First-principles data

Compound, Symmetry, Functional, Result
Hf2Co3Al, "R-3m, no. 166", PET-OMat-S (machine-learned potential), "unit cell volume (hexagonal axes, Z = 3) 254.5 Å³"
PtNiS4, "P-1, no. 2", r2SCAN+rVV10, volume of the conventional unit cell 103.1 Å³; number of atoms in the cell 6